Compound; Symmetry; Method; Result
C2H6Cd3I6N2O2; Pnnm; r²SCAN+SOC; "valence spin splitting 0.00 meV; valence spin splitting coefficient α 0.00 eV Å; conduction spin splitting 0.00 meV; conduction spin splitting coefficient α 0.00 eV Å"
AsHSe₂; P1̄, triclinic; r²SCAN+SOC; "valence spin splitting 0.00 meV; valence spin splitting coefficient α 0.00 eV Å; conduction spin splitting 0.00 meV; conduction spin splitting coefficient α 0.00 eV Å"
CePH; P63/mmc; r²SCAN+SOC; "valence spin splitting 0.00 meV; valence spin splitting coefficient α 0.00 eV Å; conduction spin splitting 0.00 meV; conduction spin splitting coefficient α 0.00 eV Å"
Ca2ScVO6; P21/c; r²SCAN+SOC; "valence spin splitting 0.00 meV; valence spin splitting coefficient α 0.00 eV Å; conduction spin splitting 0.00 meV; conduction spin splitting coefficient α 0.00 eV Å"
K₂LiSbS₄; I4̄2m, tetragonal; r²SCAN+SOC; "valence spin splitting 0.00 meV; conduction spin splitting 0.00 meV"
NaAg(CN)₂; C2/c, monoclinic; r²SCAN+SOC; "valence spin splitting 0.00 meV; valence spin splitting coefficient α 0.00 eV Å; conduction spin splitting 0.00 meV; conduction spin splitting coefficient α 0.00 eV Å"
Rb₂Ba₂UO₆; C2/m, monoclinic; r²SCAN+SOC; "valence spin splitting 0.00 meV; valence spin splitting coefficient α 0.00 eV Å; conduction spin splitting 0.00 meV; conduction spin splitting coefficient α 0.00 eV Å"
Rb₆BaI₈; Fm3̄m, cubic; r²SCAN+SOC; "valence spin splitting 0.00 meV; valence spin splitting coefficient α 0.00 eV Å; conduction spin splitting 0.00 meV; conduction spin splitting coefficient α 0.00 eV Å"